Computed values

* V5MoRu2 (space group I4/mmm): r²SCAN bulk modulus 250 GPa
* Ni7Co5 (space group Cmmm, no. 65): r²SCAN elastic constant (C44) 151 GPa, elastic constant (C55) 152 GPa, elastic constant (C66) 54.5 GPa
* junction between potassium tantalate and calcium hafnate, strained to KTa0.5Sb0.5O3 (001): a dielectric-dependent hybrid with spin–orbit coupling (remark: this method failed a lab check: barrier for electrons) electron barrier from the first layer into the second 2.714 eV
* Sr2InTaO6 (space group Fm-3m): r²SCAN (remark: has imaginary modes) most imaginary phonon frequency -168 cm-1, highest phonon frequency 877 cm-1